compound  space group  case  observed  theory  remark  E_form [eV/atom]
Li2UO4  Cmmm  -  Li2UO4 (Pnma): formation enthalpy = -1968.2 kJ/mol (298.15 K)  MS-PBEl  -  -2.58
Y2AuZn  Pm  -  -  DFT-r2SCAN  -  -0.66
Nb2Al3  P4/m  -  -  PET-MAD-S 1.6 (machine-learned potential)  -  -0.39
Ca3Ni4Cu2  C2/m  -  -  DFT-r2SCAN  -  -0.10
W3Ag2Ni  P4/mmm  -  -  MS-B86bl  -  0.48
LiCuInAlS4  I-4  -  -  AM05  doubtful: it includes the strain energy of another functional's geometry  -0.81
Sc6Si  Cmcm  spin polarization neglected  -  DFT-r2SCAN  -  -0.24
TlNbO4  P2/c  -  -  DFT-PBEsol  -  -1.95
GeCl3  R-3  -  -  PET-OMAD-S+D3(BJ) (machine-learned potential)  -  -0.95
FeGa2Al6  P-1  -  -  DFT-r2SCAN  -  0.02
LiAuC2  P-6m2  -  -  DFT-PBEsol  -  0.29
Cs5KH6  C2/m  -  -  r2SCAN+rVV10  -  -0.29